compound & symmetry & system & method & remark & result \\
\hline
MgAg$_{6}$Al$_{3}$ & P2$_{1}$/m, No. 11 & - & r2SCAN & - & mean atoms-in-molecules (AIM) charge on Mg 1.57 e; mean atoms-in-molecules (AIM) charge on Ag -0.80 e; mean atoms-in-molecules (AIM) charge on Al 1.08 e \\
AmO2F2 & R-3m & - & r²SCAN+rVV10 & - & DOS effective mass m$_{d}$* of the conduction band 16 m_0; effective density of states at the conduction band edge at 300 K 1.6e+21 cm^-3; spacing of the two lowest conduction bands in the spin channel of the CBM 0.70 eV; effective mass of a hole (m*$_{h}$) 17 m_0; density of states effective mass of holes 23 m_0; VB effective density of states at 300 K 2.7e+21 cm^-3 \\
AgAuSe$_{4}$ & P2/c, No. 13 & - & r²SCAN shifted to the HSE06 gap & - & n(0) 3.77; ion-clamped dielectric constant 14.2; real refractive index (589 nm) 3.54; double refraction at long wavelengths 0.716; optical birefringence at 589 nm 1.288; energy at which direct absorption first reaches 1 per micrometre 1.34 eV \\
Ag4TeS & C2/c & - & HSE06 & - & calculated energy band gap 0.00 eV \\
Sn$_{2}$PtSe$_{6}$ & C2/m, No. 12 & - & rev-vdW-DF2 & without LO-TO splitting & highest Γ-point phonon frequency 225 cm-1 \\
Cr$_{2}$(SO$_{4}$)$_{3}$ & R$\bar{3}$, No. 148 & - & PBE & - & calculated direct band gap 1.85 eV \\
MoMnNi$_{2}$P$_{4}$ & Pmm2, No. 25 & - & r2SCAN & - & bulk modulus K 164 GPa \\
La$_{12}$Cu$_{5}$Ga & Immm, No. 71 & - & r2SCAN & - & La 5d projected DOS at the Fermi level (states/eV per La atom) 1.42; La 4f projected DOS at the Fermi level (states/eV per La atom) 0.15; Cu 3d projected DOS at the Fermi level (states/eV per Cu atom) 0.13; Ga 4s projected DOS at the Fermi level (states/eV per Ga atom) 0.055; Ga 4p projected DOS at the Fermi level (states/eV per Ga atom) 0.45 \\
BeGeAs2 & I-42d & temperature: 300, mass of: Be, mass: 112.4 & Boltzmann equation in r²SCAN, with Be's mass set to 112.4 & - & off-diagonal share of the phonon thermal conductivity at 300 K from r2SCAN Boltzmann transport with one atomic species assigned a different mass 0.76 %; r2SCAN BTE 4ph share of heat-carrying phonon scattering at T = 300 K with mass substitution on one element 6.6 %; phonon mean free path at 50% cumulative lattice thermal conductivity at 300 K (BTE, r2SCAN, one element's mass changed) 434.7 nm; κ$_{ph}$,a (300 K, r2SCAN BTE, modified mass for one atomic species) 27.78 W/(m K); b-direction κ$_{ph}$ at 300 K from the Peierls–Boltzmann equation at the r²SCAN level, with one element assigned a different atomic mass 27.78 W/(m K); r²SCAN Boltzmann transport lattice thermal conductivity κ$_{lat}$ along c at 300 K with an artificial mass for one element 26.90 W/(m K) \\
Sr$_{5}$Pt$_{2}$Sn & Fmmm, No. 69 & - & PBEsol & - & density of states within about 0.4 eV of the Fermi energy 0.549 states/eV per atom \\
Ba$_{2}$BiCmO$_{6}$ & P2$_{1}$/c, No. 14 & - & r2SCAN & - & energy above the convex hull 0.0 meV/atom; crystal binding energy relative to isolated atoms 5.29 eV atom⁻¹; calculated density 8.31 g cm⁻³; total moment μ$_{tot}$ 0.00 μB per formula unit; formation energy with SOC -2.522 eV atom⁻¹ \\
wurtzite GaP & P63mc & interstitial H & r²SCAN with HSE06 band edges & - & E(+/-) - E$_{VBM}$ 1.09 eV; E$_{CBM}$ - E(+/-) 1.07 eV \\
crystalline Ta$_{3}$MoC$_{4}$ electrode on ZrO$_{2}$, interfacial oxygen 7 nm⁻² & - & - & r²SCAN with HSE06 band edges & a learned potential made the glass; doubtful & φ$_{Bp}$ 3.959 eV \\
MgGa$_{2}$SiAs$_{4}$ & I$\bar{4}$2m, No. 121 & electrons as charge carriers & r²SCAN + spin-orbit coupling & - & S at carrier concentration 1e+18 cm⁻³ and T = 600 K -432 uV/K; S at carrier concentration 1e+19 cm⁻³ and T = 600 K -244 uV/K; S at carrier concentration 1e+20 cm⁻³ and T = 600 K -98 uV/K \\
ordered Ba$_{1.5}$Sr$_{0.5}$AuO$_{2}$Br & Cm, No. 8 & - & SevenNet-l3i5 (machine-learned potential) & - & bulk modulus K 40 GPa \\
I-4 Ni3P(110) on P6/mmm NbB2(10-11) & - & - & r²SCAN+rVV10 & - & work of separation W$_{sep}$ 3.20 J/m^2; shortest interatomic distance across the interface 2.00 Å; ΔΦ (film relative to the substrate) 0.45 eV \\
Fe4O5 & Cmcm & - & r2SCAN & the magnetic order is undecided & magnetic moment per atom 0.49 μB/atom \\
Zr$_{3}$Al$_{3}$C$_{5}$(0001)/hexagonal Si$_{3}$N$_{4}$(10$\bar{1}$0) & - & - & r²SCAN+rVV10 & - & shortest interatomic distance across the interface 1.91 Å; interfacial dipole -2.24 eV \\
Ti$_{2}$PSe$_{2}$ & R$\bar{3}$m, No. 166 & two-dimensional crystal, 1L & r²SCAN+D3(BJ) & - & density of states within about 0.2 eV of the Fermi energy 0.385 states/eV per atom \\
Pd$_{5}$Zn$_{2}$ & C2/c, No. 15 & - & r2SCAN & - & unscreened Drude ħω_p 3.93 eV; smallest principal Drude plasma energy ħω_p 3.53 eV; localised surface plasmon Q factor (−ε$_{1}$/ε$_{2}$) for 633 nm light 0.41; percentage of solar radiation absorbed by an opaque slab 35 %; VLT (10 nm film) 24 %; hyperbolic spectral bandwidth Δ(ħω) 0.00 eV \\
Mg$_{2}$Ag$_{7}$Sn$_{2}$Bi & Cmmm, No. 65 & - & r2SCAN & - & Ag 4d electron count per atom (filled states) 9.8; barycentre of the filled part of the Ag 4d band referenced to the Fermi energy -4.98 eV; Sn 5s electron count per atom (filled states) 1.7; barycentre of the filled part of the Sn 5s band referenced to the Fermi energy -7.44 eV; Sn 5p electron count per atom (filled states) 3.5; barycentre of the filled part of the Sn 5p band referenced to the Fermi energy -2.83 eV \\
C$_{10}$H$_{10}$Cl$_{6}$CoN$_{2}$ & P$\bar{1}$, No. 2 & - & r²SCAN+rVV10 & - & magnetic moment per atom 0.10 μB/atom \\
Ca$_{3}$Pt$_{2}$Zn$_{2}$P$_{4}$ & P$\bar{3}$m1, No. 164 & - & r2SCAN & - & electric field gradient V$_{zz}$ at Zn 1.10 ×10²¹ V/m²; (V$_{xx}$ − V$_{yy}$)/V$_{zz}$ at the Zn site 0.00; abs(C$_{Q}$) for Zn 3.25 MHz; highest nuclear quadrupole resonance frequency of zinc 0.974 MHz \\
V$_{4}$CrFe & P4/mmm, No. 123 & - & r2SCAN & - & real part of the dielectric function at 633 nm 2.7; ε″(633 nm) 26 \\
Al$_{3}$BN$_{4}$ & Cm, No. 8 & - & r2SCAN & - & formation energy -1.31 eV atom⁻¹ \\
Ba$_{4}$MnTi$_{3}$(BO$_{3}$)$_{8}$ & R$\bar{3}$c, No. 167 & - & r²SCAN+rVV10 & - & calculated density 4.29 g cm⁻³; ΔE vs. competing phases 21 meV/atom; crystal binding energy relative to isolated atoms 6.63 eV atom⁻¹ \\
MgIn2SnO6 & R3 & +0.5% uniaxial strain along [1-100] & PBEsol & - & static dielectric constant ε$_{0}$ 12.1 \\
BiCrCl$_{6}$ & C2, No. 5 & same cell size and shape as BiCrBr$_{6}$ & PBEsol+DMFT & - & maximum PM-phase persistent d-shell moment 3.052 μB; largest instantaneous d-shell magnetic moment 3.209 μB \\
ordered In$_{0.5}$Al$_{0.5}$Se(1 0 0) slab & C2/c, No. 15 & d$_{slab}$ = 12.0 Å & r2SCAN & - & E$_{vac}$ − E$_{CBM}$ 5.12 eV \\
Ca4MgNi3Si8O24 & C2 & - & r²SCAN+U shifted to the HSE06 gap & - & n(0) 1.70; ion-clamped dielectric constant 2.89; real refractive index (589 nm) 1.72; double refraction at long wavelengths 0.033; optical birefringence at 589 nm 0.034; Abbe number V$_{d}$ 68 \\
BaMgPt$_{2}$In & I$\bar{4}$m2, No. 119 & same cell size and shape as BaMgPt$_{2}$Al & r2SCAN & - & calculated energy band gap 0.00 eV \\
Cu$_{4}$TiS$_{4}$ & I$\bar{4}$2m, No. 121 & - & r²SCAN + spin-orbit coupling & - & thermoelectric power of the undoped crystal at 900 K with density-of-states scattering -542 uV/K \\